Computed values

1. RbBrF2 (space group R-3m, #166): DFT-PBEsol volume of the unit cell (hexagonal axes, 12 atoms) 323.7 Å³, volume per atom 26.98 Å³
2. NiNa2O2 (space group I4/mmm, #139): r2SCAN+rVV10 volume of the unit cell (10 atoms) 136.2 Å³
3. GaBaSiH (space group Cm, #8): DFT-PBEsol volume of the unit cell 159.1 Å³, number of atoms in the cell 8
4. PdFe3 (space group P4/mmm, #123): DFT-r2SCAN volume of the unit cell (Z = 1) 51.24 Å³, volume per atom 12.81 Å³
5. BiInNb3 (space group Pmma, #51): r2SCAN+rVV10 volume of the unit cell 425.2 Å³, number of formula units Z 4, volume per atom 21.26 Å³
6. BaCa2P2 (space group P-3m1): r2SCANh volume of the unit cell (Z = 1) 154.5 Å³
7. fcc cobalt metal: DFT-PBE (remark: doubtful) volume of the unit cell (4 atoms) 41.07 Å³
8. palladium ditelluride (space group Pa-3, #205): SOGGA volume of the unit cell (12 atoms) 279.3 Å³